crystal  space group  method  remark  total spin moment [μB per formula unit]
tetragonal GaRhBa  P4/nmm  r2SCAN  -  0.00
monoclinic ZnCdSb2  P21/c  r2SCAN  -  0.00
rhombohedral Be16Cu4Pt3Ge  R3m  r2SCAN  -  0.00
trigonal Al2Co3Si  P-3m1  r2SCAN  -  1.49
monoclinic Ni3Cu2Se8  C2/m  r2SCAN  -  0.00
orthorhombic Mn3Rb2S4  Fmmm  r2SCAN  -  0.00
cubic In2Ca3Ge3O12  Ia-3d  r²SCANh  -  0.00
hexagonal SnGa2Pt2  P63/mmc  r2SCAN  -  0.00
rhombohedral FeMgO3  R3  r2SCAN  -  1.0
SbVBi2I2  P-6m2  PBE  another spin order may be lower  2.57
monoclinic NiAg2Co3  C2/m  rev-vdW-DF2  another spin order may be lower  5.21
monoclinic NpRh2Na2S6  C2/m  r2SCAN  -  0.00
La3AlCrSe7  P1  r²SCAN+rVV10  -  0.00
monoclinic Ca2Na2TeO6  C2/m  r2SCAN  -  0.00
cubic V3HfCo4  Im-3m  r²SCAN-L  another spin order may be lower  7.20
tetragonal Cd4Te3I2  I-4m2  rev-vdW-DF2  -  0.00
monoclinic BaB2C5  C2  r2SCAN  -  0.00
monoclinic Nb2HfCa2Cs2O10  P21/c  r2SCAN  -  0.00
tetragonal BeCd4Se5  I-4  HSE06  -  0.00
tetragonal Sr4NaO4F  I4/m  r2SCAN  -  0.00
monoclinic GdK3F6  P21/c  revPBE  -  7.0
monoclinic PdMgLa2O6  P21/c  r²SCAN+rVV10  -  0.00
InSnSiSb  Pc  r²SCAN+rVV10  -  0.00
tetragonal CoRu3WTi3  P4mm  HSE06  another spin order may be lower  1.91
tetragonal InCd2NaTe4  I-42m  r²SCAN+rVV10  -  0.00
CrPS4  C2/m  LDA  other calculations of this phase find no net moment  3.0
monoclinic Pt2Co2Pd4Fe  C2/m  HISS  another spin order may be lower  10.08
orthorhombic GaCuNb  Amm2  r2SCAN  -  0.00
tetragonal Ga5PdU  P4/mmm  r2SCAN  -  0.00
monoclinic NiCs2As2  C2/m  r2SCAN  -  0.00
trigonal MnSrTeO6  P312  HSE06  other calculations of this phase find no net moment  3.00
cubic ScF3 (scandium(III) fluoride)  Pm-3m  r2SCAN  -  0.00